Compound, Space group, Case, Method, Remark, Result
Ba2B10O17, "P-1, no. 2", geometry optimized with r2SCAN, DD-RSH-CAM with spin-orbit coupling, -, theoretical bandgap 10.2 eV
TaBa3Li2O6, "P-3m1, no. 164", -, r2SCAN, -, J_s 0.047 T; spin polarisation at the Fermi level 38 %
3C-SiC, F-43m, B on C's site next to B on C's site, HSE06, -, binding energy E_b (energy released on pairing) for (B(C)–B(C))^{+} from B(C)^{0} + B(C)^{+} 0.98 eV; binding energy E_b (energy released on pairing) for (B(C)–B(C))^{0} from B(C)^{0} + B(C)^{0} 1.05 eV; binding energy E_b (energy released on pairing) for (B(C)–B(C))^{-} from B(C)^{-} + B(C)^{0} 0.55 eV; binding energy E_b (energy released on pairing) for (B(C)–B(C))^{2-} from B(C)^{-} + B(C)^{-} -0.46 eV
V2PdS6, "C2/m, no. 12", -, r²SCAN+rVV10, -, stiffness matrix element C46 -2.5 GPa
FeCoB, Pmma, -, r²SCAN + spin-orbit coupling, -, MCA constant 0.17 MJ/m³; magnetic anisotropy energy (MAE) 0.015 meV per magnetic atom; magnetic anisotropy field H_K 0.25 T; magnetic hardness parameter κ 0.27; theoretical (BH)_max 292 kJ/m³; spin part of the magnetisation 1.71 T
Co2Si, Pnma, (001) surface, r2SCAN, -, E_vac − E_F 4.6 eV
Cr2MgCuBa2F14, "C2/c, no. 15", -, HSE06, -, theoretical bandgap 4.4 eV
HfLi2Se2S, "Immm, no. 71", -, r2SCAN, -, Hf 5d PDOS per atom integrated over occupied states 2.6; Se 4p PDOS per atom integrated over occupied states 4.8; VBM-referenced center of mass of the occupied Se 4p partial DOS -2.25 eV; S 3p PDOS per atom integrated over occupied states 5.0; VBM-referenced center of mass of the occupied S 3p partial DOS -2.73 eV
ordered Sn0.125Si0.375Ge0.5, "Pm, no. 6", -, GFN1-xTB (tight binding), -, lowest zone-center optical phonon frequency (negative if imaginary) 48.99 cm⁻¹
"interface of InGaAs (In fraction 0.3125) with AlGaAs (Al fraction 0.6875), strained to In0.6875Ga0.3125P (001)", -, -, HSE06 + spin-orbit coupling, -, CBO (Al0.6875Ga0.3125As − In0.3125Ga0.6875As) 0.631 eV; VBO (In0.3125Ga0.6875As − Al0.6875Ga0.3125As) 0.379 eV; theoretical energy gap of In0.3125Ga0.6875As 0.822 eV; theoretical energy gap of Al0.6875Ga0.3125As 1.833 eV
AgK2PSe4, "Fddd, no. 70", -, r²SCAN+rVV10 shifted to the HSE06 gap, -, "refractive index for 589 nm light polarised parallel to the a-axis 2.43; n (E ∥ b, λ = 589 nm) 2.29; refractive index n_c at 589 nm 2.28"
1T-TiS2, -, S(i) defect, r²SCAN+rVV10 with HSE06 band edges, further charges may be stable, (4+/0) transition level above the valence band 0.40 eV; (4+/0) transition level below the conduction band 0.22 eV
LiSc2Mg5, I4/mmm, -, r2SCAN, -, Sc 3d contribution to N(E_F) in states per eV per Sc atom 1.58
Os4LaGe6, "I-42m, no. 121", -, r2SCAN, -, elastic shear modulus 91 GPa; Young modulus 233 GPa
Cu9Mn3La2P7(10-10), "P-6, no. 174", terminated by CuP over Cu and La, r2SCAN, -, E_vac − E_F 3.8 eV
AlAuTi4C2, "P-6m2, no. 187", -, r2SCAN, -, Curie-Weiss temperature θ_CW 25 K